Computed values

CuIn₃P₂S₂ (P-4m2, #115); HSE06 hybrid DFT; calculated lowest direct bandgap: 1.08 eV; crystallographic density D_x: 4.70 g/cm3; ΔE vs. competing phases: 13 meV atom⁻¹
Zr(HPO₃)₂ (P-3m1, #164); HSE06 hybrid DFT; calculated lowest direct bandgap: 6.05 eV; calculated SOC-corrected band gap: 6.04 eV
Ca2Ge3O8 (C2/m); GW (G0W0@r2SCAN); calculated lowest direct bandgap: 6.23 eV; spectral weight of the quasiparticle peak at the VBM: 0.79; Z factor at the conduction band edge: 0.85; calculated SOC-corrected band gap: 5.89 eV; calculated minimum direct band gap with spin-orbit coupling: 6.23 eV
Tl₃Pu₂HfSe₆ (C2/m, #12); HSE06 hybrid DFT; calculated lowest direct bandgap: 0.46 eV
Ga₂O₃ (P6₃/mmc, #194); HSE06 hybrid DFT; calculated lowest direct bandgap: 3.94 eV; calculated SOC-corrected band gap: 3.94 eV [measured: Ga2O3 (phase not stated): band gap 4.8 eV (native surface oxide on Ga); Ga2O3 (β, C2/m): smallest direct gap 4.9 eV (ARPES)]
Ca2ZrF8 (I-42m); HSE06 hybrid DFT; calculated lowest direct bandgap: 8.90 eV; calculated SOC-corrected band gap: 8.89 eV
C10H22N4S2 (P21/c); HSE06 hybrid DFT; calculated lowest direct bandgap: 5.33 eV; calculated SOC-corrected band gap: 5.32 eV
MgSiO₂(CO₃) (C2, #5); r2SCAN+rVV10; calculated lowest direct bandgap: 4.84 eV
Tl₂U₂HfSe₆ (C2/m, #12); HSE06 hybrid DFT; calculated lowest direct bandgap: 0.83 eV
NaGaI₂ (P4/mmm, #123); HSE06 hybrid DFT; calculated lowest direct bandgap: 1.86 eV; calculated SOC-corrected band gap: 1.81 eV; calculated minimum direct band gap with spin-orbit coupling: 1.81 eV
Ra5Nb2O10 (Cmc21); r2SCANh; calculated lowest direct bandgap: 3.84 eV; calculated SOC-corrected band gap: 3.70 eV; crystallographic density D_x: 7.95 g/cm3; ΔE vs. competing phases: 0 meV atom⁻¹
hexagonal Rb₂GeF₆ (P6₃mc, #186); HSE06 hybrid DFT; calculated lowest direct bandgap: 8.73 eV; calculated SOC-corrected band gap: 8.72 eV
Cs₂AgCo₃F₁₂ (C2/m, #12); HSE06 hybrid DFT; calculated lowest direct bandgap: 2.14 eV
C14H19N2O2 (Cc); r2SCAN+rVV10; calculated lowest direct bandgap: 2.93 eV
C₅H₇ClN₂O₃S (P2₁/c, #14); HSE06 hybrid DFT; calculated lowest direct bandgap: 5.10 eV; calculated SOC-corrected band gap: 5.09 eV
GeAs2Te4 (R-3m); HSE06+D3; calculated lowest direct bandgap: 0.37 eV; crystallographic density D_x: 6.70 g/cm3 [measured: density 6.26 g/cm³ (trigonal, X-ray density)]